DFT results

Calculations on beta-germanium disulfide (space group P21/c, monoclinic) with r2SCAN+D4 yield a calculated Eg^dir of 2.74 eV. With DFT-HSE06, we obtain for Cs3K2AgSb2 (space group R-3m, rhombohedral) ((10-10) biaxial strain, ε∥ = -3.6%, ε⊥ = 0) an effective mass of electrons of 0.20 mₑ. Calculations on HfZrI4Cl2 (space group Pm, monoclinic) (superlattice with 2/2 periodicity) with vdW-DF (remark: doubtful: it includes the strain energy of another functional's geometry) yield a ΔEf of -1.54 eV per atom. With DFT-r2SCAN, we obtain for Sc2Pd9Bi (space group P4/mmm, tetragonal) a bare plasma frequency ωpl of 2.78 eV, a r.m.s. Fermi speed of 5.15 ×10⁵ m/s, a resistivity–mean free path product (ρλ) of 36.0 ×10⁻¹⁶ Ω m², a min. plasma freq. of 2.11 eV, a largest intraband plasma frequency of 3.05 eV and a ρ0λ along the best axis of 31.2 ×10⁻¹⁶ Ω m². Calculations on La2RhPd (space group C2/m, monoclinic) with DFT-r2SCAN yield a Vzz(Rh) of -6.94 ×10²¹ V/m², an electric field gradient asymmetry η at the rhodium nucleus of 0.86, a Vzz(Pd) of 4.83 ×10²¹ V/m², an electric field gradient asymmetry η at the palladium nucleus of 0.34, a Pd quadrupolar coupling magnitude of 77.1 MHz and a highest-frequency Pd NQR line of 22.6 MHz. Calculations on SrRuVO6 (space group P3, trigonal) with DFT-r2SCAN yield a ΔEf of -2.19 eV per atom. With r2SCAN with spin–orbit coupling, we obtain for ordered Mg0.8Hg0.2S (space group R3m, rhombohedral) an undoped electrical conductivity over relaxation time along the a axis at 900 K of 0.00021 ×10¹⁸ per Ω m s and an undoped conductivity σ along lattice vector c divided by scattering time τ at 900 K of 2.5e-05 ×10¹⁸ per Ω m s. Calculations on WPtAl (space group P4/nmm) with DFT-r2SCAN yield an average volume per atom of 15.2 Å3/atom. Calculations on Hf4Ni3As8 (space group P-4m2) with DFT-r2SCAN yield a real permittivity ε′ at 633 nm of -2.6 and an imaginary part of the relative permittivity at 633 nm of 21. With DFT-r2SCAN, we obtain for Mg3RhIn3Ge2 (space group P-62m, hexagonal) an imaginary part of the interband dielectric function at 3 eV of 20 and an imaginary part of the interband dielectric function at 5 eV of 6.0. Calculations on ZnSb2 (space group C2/c, monoclinic) with DFT-r2SCAN yield a density ρ of 5.62 g/cm^3, an E_compound − E_competing phases of -43 meV atom⁻¹ and a cohesive energy of 2.28 eV per atom. With DFT-r2SCAN, we obtain for Ag3GeBr2F6 (space group C2/m, monoclinic) a DOS at the Fermi level of 0.42 per eV per atom. Calculations on Ti5CuSb2 (space group I4/mcm, tetragonal) with DFT-r2SCAN yield a sum of the elastic compliance constants s11 and s12 at 0 K of 3.96 1/TPa, an elastic compliance S13 at 0 K of -1.44 1/TPa and an elastic compliance S33 at 0 K of 6.31 1/TPa. With DFT-HSE06, we obtain for the (100) surface of TaNb4Ge3 (space group I4/mcm) (10.1 Å film) an electronic density of states near the Fermi level (within about 0.2 eV) of 0.612 states/eV per atom. With DFT-HSE06, we obtain for an Y monovacancy in cubic yttria (space group Ia-3, cubic) (remark: shallow levels aren't counted) a lowest charge at which the defect is stable of -3 e. With DFT-r2SCAN, we obtain for NaTi9Ta3C8O6 (space group P31m, trigonal) a net spin moment of 0.00 μB/atom. Calculations on Mg11Ag4Zn9 (space group Cmmm) with DFT-r2SCAN yield a distance between the nearest silver and zinc atoms of 2.64 angstrom, a distance between the nearest magnesium and silver atoms of 2.80 angstrom and a distance between the nearest magnesium and zinc atoms of 2.81 angstrom. With DFT-r2SCAN, we obtain for interstitial O in TiSb (space group P213) an O binding energy (one added atom) of 2.50 eV, a lattice volume expansion due to a single oxygen interstitial of 11.9 Å³ and a total magnetic moment of the cell with one extra O atom relative to the pristine cell of 0.00 μB. With HSE06 with spin–orbit coupling, we obtain for electron carriers in Cr2ZrO8 (space group P-3m1, trigonal) a peak thermoelectric power factor per relaxation time at 300 K of 13 ×10¹⁰ W/(m K² s), a peak thermoelectric power factor per relaxation time at 600 K of 34 ×10¹⁰ W/(m K² s) and a peak thermoelectric power factor per relaxation time at 900 K of 51 ×10¹⁰ W/(m K² s). Calculations on a Se monovacancy in Ag2CdSiTe2Se2 (space group C2, monoclinic) (under the most favorable growth conditions for the defect) with r2SCAN+rVV10 with HSE06 band edges yield a defect formation energy at mid-gap of 1.16 eV. Calculations on HfZrGe2O8 (space group I-4m2, tetragonal) (biaxial ε∥ = -3%, (100) plane) with r2SCAN+D3(BJ) yield a mean electronic dielectric constant ε∞ of 4.024 and a direction-averaged n(0) of 2.006. With DFT-PBEsol, we obtain for HfTaAl6 (space group P4/mmm, tetragonal) a shear modulus of elasticity of 102 GPa and a tensile modulus of 240 GPa. Calculations on Tl2TiS3 (space group P21/m, monoclinic) with r2SCAN+rVV10 shifted to the HSE06 gap yield a calculated absorption onset relative to the band gap of 0.12 eV, an absorption threshold for vertical transitions at α = 10 μm⁻¹ of 1.80 eV, a 589 nm absorption coefficient due to k-conserving transitions of 18 per μm and an ideal solar cell efficiency for a 0.5 μm thick absorber with direct absorption only of 27.3 %. With DFT-r2SCAN, we obtain for TiWCSi (space group R3m, rhombohedral) an average volume per atom of 13.1 Å3/atom. Calculations on MnRh4Zn2Ge (space group P4/mmm, tetragonal) with DFT-r2SCAN yield an average volume per atom of 13.5 Å3/atom. Calculations on Pd7InSi2 (space group I4/mmm, tetragonal) with DFT-r2SCAN yield an interband ε2 averaged over 800–2500 nm of 38. With PET-OMat-S (machine-learned potential), we obtain for Ni5PbAs (space group P4/mmm) an arithmetic mean of the Voigt and Reuss shear moduli of 47.86 GPa, a polycrystalline Young's modulus (Hill) of 129.5 GPa, an elastic stiffness constant C11 of 200.6 GPa, an elastic stiffness constant C12 of 120.3 GPa, an elastic stiffness constant C13 of 118.6 GPa and an elastic stiffness constant C33 of 202.0 GPa. Calculations on a two-dimensional crystal of CuAsSe2 (space group Pnma, orthorhombic) (layer count 2) with rVV10 yield a cleavage energy of 0.67 J/m². Calculations on Ba2MnO4 (space group I4/mmm, tetragonal) with r2SCAN+U yield an average self-force constant of Ba of 131 N/m, an average self-force constant of Mn of 298 N/m and an average self-force constant of O of 132 N/m. With DFT-PBEsol, we obtain for In4SnS3 (space group I4/mmm, tetragonal) a min. optical phonon freq. at Γ (imag. as negative) of 10.77 cm-1. With DFT-r2SCAN, we obtain for Ba3Pd3Pt (space group C2/m, monoclinic) a N(EF) with SOC of 0.41 per eV per atom. Calculations on NaMgHgF5 (space group C2/c, monoclinic) with DFT-r2SCAN yield an energy above the ground-state hull of 88 meV atom⁻¹, a cohesive energy of 3.67 eV per atom, a density ρ of 4.91 g/cm^3 and a SOC-corrected formation energy of -2.707 eV per atom.